Calculated properties

InGa5P6 in P-4m2 / GFN1-xTB (tight binding) / volume of the conventional unit cell (Z = 1): 274.7 Å³
Fe2Cl3F in C2/m / r²SCAN+U+rVV10 / cell volume: 513.6 Å³ / number of atoms in the cell: 24 / volume per atom: 21.40 Å³
V2ReS6 in Cm / vdW-DF3-opt2 / volume of the conventional unit cell (18 atoms): 300.4 Å³
Ag2GeTeS2 in Cc / r²SCAN+rVV10 / unit cell volume: 587.8 Å³ / number of atoms in the cell: 24 / volume per atom: 24.49 Å³
HfTi3CrC5 in R3m / GGA-PBEsol / unit cell volume (hexagonal axes, Z = 3): 299.6 Å³
simple cubic Bi in Pm-3m / r²SCAN / unit cell volume (1 atom): 34.52 Å³
Ca2IrInN in P4/mmm / r²SCAN+SOC / volume of the unit cell: 99.25 Å³ / number of atoms in the cell: 5
Cs2PbCuCl6 in Fm-3m / r²SCAN+rVV10 / unit-cell volume: 1128 Å³ / number of atoms in the cell: 40 / volume per atom: 28.20 Å³
ZrRuGa in P-62m / r²SCAN+SOC / unit cell volume (9 atoms): 148.1 Å³
dhcp gold / GGA-PBEsol / unit-cell volume: 67.97 Å³ / number of atoms in the cell: 4
CaZnSbH in R3m / SevenNet-l3i5+D3(BJ) (machine-learned potential) / unit cell volume (hexagonal axes, 12 atoms): 244.3 Å³
FeCoNi3 in I4mm / r²SCAN+rVV10 / cell volume: 107.2 Å³ / number of formula units Z: 2
BaMgAu in P-62m / GGA-PBEsol / cell volume V: 252.5 Å³ / number of formula units Z: 3
LaGe in Cmcm / r²SCAN / unit cell volume: 216.2 Å³ / number of formula units Z: 4
CrNiAs in P-62m / r²SCAN+rVV10 / conventional cell volume: 119.9 Å³ / number of atoms in the cell: 9 / volume per atom: 13.32 Å³
Tl2CuVSe4 in Fddd / r²SCAN+rVV10 / cell volume (64 atoms): 1692 Å³ / volume per atom: 26.43 Å³
HfPdNiGa in F-43m / MACE-MPA-0 (machine-learned potential) / unit-cell volume (16 atoms): 246.2 Å³
SbSBr (antimony sulfobromide) in Pnma / PET-OMat-S+D3(BJ) (machine-learned potential) / conventional cell volume: 313.3 Å³ / number of formula units Z: 4
CdSnBi2 in I-42d / GGA-PBEsol / cell volume V (16 atoms): 599.6 Å³ / volume per atom: 37.48 Å³
Ni2Pd4Zn in C2/m / r²SCAN / conventional cell volume (Z = 2): 190.1 Å³ / volume per atom: 13.58 Å³
Ti (titanium) in Cmcm / EAM (force field) / unit-cell volume: 71.45 Å³ / number of atoms in the cell: 4
tetragonal platinum(II) sulfide / GGA-PBEsol / volume of the conventional unit cell (Z = 2): 73.22 Å³ / volume per atom: 18.31 Å³
MgCd4Zn3O8 in Pm / r²SCAN / unit cell volume (16 atoms): 223.8 Å³
LaCu9Al4 in I4/mcm / r²SCAN / cell volume: 798.6 Å³ / number of atoms in the cell: 56